{"formula": "Nb5BeSi2", "sg": "I4/mcm, No. 140", "xc": "r²SCAN", "upshift of the highest-wavenumber Raman line at 1% compressive linear strain [cm-1]": 18.2}